Simulation summary

At the HSE06 level, tetragonal AuAg2In (I4/mmm, No. 139) shows an elastic constant C13 of 82.33 GPa, an elastic constant C33 of 110.7 GPa, an elastic constant C44 of 36.42 GPa and a Poisson's ratio (Hill average) of 0.390.
According to r2SCAN, Pd5HgAs (P4/mmm) has a plasma energy of 5.1 eV, a root mean square Fermi speed of 0.67 ×10⁶ m/s, a states of both spins at Fermi level of 0.36 per eV per atom, an electron phonon coupling lambda of 0.20, a transport electron phonon coupling of 0.21 and a phonon energy below which half of the transport coupling lies of 12 meV.
At the r2SCAN level, rhombohedral Ga2Al3P3As2 (R3m, No. 160) (remark: without LO-TO splitting) shows a top optical phonon of 455 cm⁻¹.
According to r2SCAN, tetragonal Zr3Ni4Sb2As2 (I-42m, No. 121) has an energy above hull of 70 meV/atom, a cohesive energy of 4.97 eV/atom, a density of 7.25 g/cm³ and a formation energy with spin-orbit coupling of -0.740 eV/atom.
According to r2SCAN, tetragonal Ce2BiN (P4/nmm, No. 129) has a bulk modulus of 58 GPa.
At the r2SCAN level, PdCu3Al2 (Fddd) (remark: metallic, and in good metals electrons carry most of the heat) shows a bulk over shear modulus of 3.99, a longitudinal sound speed of 5.26 km/s, a transverse sound speed of 2.28 km/s, a mean sound speed of 2.57 km/s, a Debye temperature of 327 K and a minimum lattice thermal conductivity of 0.99 W/(m K).
At the r2SCAN level, trigonal Sr2Zn2O2TeS (P3m1, No. 156) shows a field gradient Vzz (Te) of 1.16 ×10²¹ V/m², a field gradient's asymmetry (Te) of 0.00, a field gradient Vzz (S) of -7.35 ×10²¹ V/m², a field gradient's asymmetry (S) of 0.00, a quadrupole coupling size (S) of 12.3 MHz and a highest NQR line (S) of 6.17 MHz.
At the r2SCAN level, tetragonal Y2Au3GaAl4 (P-4m2, No. 115) shows a mean Bader basin volume (Y) of 16.5 Å³, a mean Bader basin volume (Au) of 34.0 Å³, a mean Bader basin volume (Ga) of 22.5 Å³ and a mean Bader basin volume (Al) of 8.8 Å³.
According to HSE06, Ba_Sr in alpha-SrTa2O6 (1 out of 4) has a computed widest gap near the Fermi level of 4.696 eV and a computed gap between filled and empty levels of 4.696 eV. As measured, undoped SrTa2O6 (orthorhombic, Pnma) has a band gap of 4.4 eV.
At the r2SCAN level, the hexagonal Ta5Si3N(0001) surface (P63/mcm, No. 193) shows a surface energy of 2.40 J/m².
According to r2SCAN, Ba2AlGe2 (Ibam) has a states at the Fermi level per eV per atom of its element (Ba 5d) of 0.29, a states at the Fermi level per eV per atom of its element (Al 3p) of 0.037, a states at the Fermi level per eV per atom of its element (Ge 4s) of 0.013 and a states at the Fermi level per eV per atom of its element (Ge 4p) of 0.91.
According to r2SCAN, trigonal AgTaF6 (P-31c, No. 163) has a static permittivity of 5.9.
At the PBEsol level, a 2D sheet of CuC4N2H4Cl2 shows an electron affinity of 4.80 eV.
According to r2SCAN+rVV10, a PtTe (0001) [R-3m]/NaTmS2 (0001) [R-3m] junction (remark: this method failed a lab check: work of separation) has a work of separation of 0.400 J/m².
According to r2SCAN+rVV10, monoclinic Pt18Te17 (Cm, No. 8) has a bulk modulus of 57 GPa.
At the r2SCAN + spin-orbit coupling level, holes in cubic Ag2O (Pn-3m) (remark: The undoped crystal's own electrons and holes change the coefficient by 10 μV/K or more up to 10¹⁹ per cm³ at 300 K, up to 10²⁰ at 600 K and up to 10²⁰ at 900 K, and the second set's often at heavier doping and lower temperature too. Those values, of which some even have their sign reversed, hang on the gap, and on giving electrons and holes the same relaxation time. r2SCAN usually makes a gap too narrow. HSE06 gives these bands a gap of 0.99 eV) shows a Seebeck coefficient at 300 K (doping 1e+18 per cm³) of 29 μV/K, a Seebeck coefficient at 300 K (doping 1e+19 per cm³) of 228 μV/K, a Seebeck coefficient at 300 K (doping 1e+20 per cm³) of 114 μV/K and a Seebeck coefficient at 300 K (doping 1e+21 per cm³) of 72 μV/K.